Simulation summary

Compound  Symmetry  Method  Result
AlGa₃P₂Sb₂  No. 156  PET-OMAD-S (machine-learned potential)  cell volume V 193.9 Å³; number of formula units Z 1; volume per atom 24.23 Å³
potassium oxopentachloromolybdate(V)  No. 107  MACE-MPA-0 (machine-learned potential)  unit cell volume (18 atoms) 478.3 Å³
MgHgZn2S4  P3m1  LDA  volume of the conventional unit cell 168.2 Å³; number of formula units Z 1
Al₂CuIr  No. 187  LDA  conventional cell volume 53.80 Å³; number of formula units Z 1